Simulation summary

We ran r2SCAN on WSi3 (Pmma) and found that its volume of the conventional unit cell is 1247 Å³, its number of formula units Z is 20 and its volume per atom is 15.59 Å³.